compound  space group  system  theory  remark  result
Mg2Pb3  R-3m, #166  -  PBEsol  -  density of electronic states g(E) within roughly 0.2 eV on either side of the Fermi level 0.504 states/eV per atom
La5Ni2Al3 (100)  Cmcm, #63  nonmagnetic calculation  r2SCAN  -  surface energy 0.97 J/m^2
ThOTe  P4/nmm  (001) surface, ending in Te over Th  r2SCAN  -  surface energy 0.06 J/m^2
LaAsO3  P21/m  -  r2SCAN  -  theoretical Eg^dir 3.18 eV
NbS3-HP (10-1)  -  S termination above 2 S  r2SCAN+rVV10  -  Δz of surface S (positive away from the slab center) 0.04 Å
rock-salt SrS  Fm-3m, #225  yttrium-on-strontium substitution  r2SCAN+rVV10 with HSE06 band edges  further charges may be stable  donor level (+/0) above Ev 3.39 eV; donor level (+/0) below Ec 0.06 eV
NaSrBiO3  P21/m, #11  -  HSE06  -  theoretical Eg^dir 3.47 eV; theoretical band gap in the presence of spin-orbit coupling 3.02 eV; theoretical minimum vertical band gap in the presence of SOC 3.20 eV
Ag3NbSe2S2  Cmm2, #35  -  r2SCAN+rVV10 shifted to the HSE06 gap  -  theoretical offset of the absorption onset above the band gap 0.44 eV; direct-transition absorption onset at α = 10 × 10⁴ cm⁻¹ 2.94 eV; α_dir(589 nm) 0.00 per μm; photovoltaic efficiency limit of a 0.5 μm film from direct optical transitions 6.9 %
Tl4HgBr6  P4/mnc  -  r2SCAN+rVV10  -  electric field gradient (EFG) Vzz at thallium nuclei 4.67 ×10²¹ V/m²
MgTe2  I4/mcm, #140  -  PBEsol  -  density of electronic states g(E) within roughly 0.2 eV on either side of the Fermi level 0.221 states/eV per atom
Mg2NiZn  Imm2, #44  -  r2SCAN  -  plasma frequency 5.56 eV; Fermi velocity vF (rms) 7.02 ×10⁵ m/s; bulk resistivity × electron mean free path 11.5 ×10⁻¹⁶ Ω m²; lowest free-carrier plasma energy 5.20 eV; ωp,max 5.96 eV; best-axis ρλ 10.6 ×10⁻¹⁶ Ω m²
Cu2ZnSi2  C2/m, #12  -  HSE06  -  density of electronic states g(E) within roughly 0.2 eV on either side of the Fermi level 0.232 states/eV per atom
crystalline NbTiC2 gate electrode on a-Al2O3, with 7 interfacial O atoms per nm²  -  -  r2SCAN with HSE06 band edges  a learned potential made the glass; doubtful  hole barrier height 4.125 eV
Pt2PdSn  P4/mmm, #123  -  MACE-MPA-0 (machine-learned potential)  -  heat of formation -0.44 eV atom⁻¹
Pb4SSe3  R-3m, #166  -  HSE06  doubtful: it includes the strain energy of another functional's geometry  heat of formation -0.59 eV atom⁻¹
Tl2Cu(SeO3)2  C2/m, #12  -  r2SCAN+U+rVV10  -  mean Bader effective charge QB of Tl 0.77 e; mean Bader effective charge QB of Cu 1.22 e; mean Bader effective charge QB of Se 2.02 e; mean Bader effective charge QB of O -1.13 e